First-principles data

Task: estimate the BLYP result for the cerium nickel carbide CeNiC2 (Amm2).
Answer: bulk modulus 115 GPa

Q: What does r2SCAN meta-GGA give for the magnesium chromium hydride Mg2CrH8 (I-42m)?
A: The net magnetic moment is 0.0 μB per atom.

Q: What does r2SCAN meta-GGA give for the magnesium cadmium zinc oxide Mg14CdZnO16 (P4/mmm)?
A: The strongest infrared line is 350 cm-1, the strongest infrared line's intensity is 5849 km/mol, the total infrared intensity is 19377 km/mol and the highest polar longitudinal frequency is 709 cm-1.

Q: What does r2SCAN meta-GGA give for the vanadium iridium nitride V3IrN (Pm-3m)?
A: The density of states within about 0.2 eV of the Fermi level is 0.754 states/eV per atom.

Task: estimate the r2SCAN meta-GGA result for the barium magnesium zinc silicide BaMgZn2Si2 (P-3m1).
Answer: states at the Fermi level per eV per atom of its element (Ba 5d) 0.25, states at the Fermi level per eV per atom of its element (Zn 3d) 0.010 and states at the Fermi level per eV per atom of its element (Si 3p) 0.24

Q: What does r2SCAN+rVV10 give for the thallium neptunium tin sulfide Tl3NpSn2S6 (C2/m)?
A: The states at the Fermi level per eV per atom of its element (S 3p) is 0.34.

Q: What does r2SCAN with spin–orbit coupling give for Pa2O5H2 (Cmmm)?
A: The valence spin splitting is 0.00 meV, the valence spin splitting coefficient α is 0.00 eV Å, the conduction spin splitting is 0.00 meV and the conduction spin splitting coefficient α is 0.00 eV Å.

Task: estimate the r2SCAN meta-GGA result for a Zn substitutional on Zr in zircon-type ZrSiO4 (1 out of 6).
Answer: net spin moment of the cell 1.998 μB and largest spin moment on one atom 0.170 μB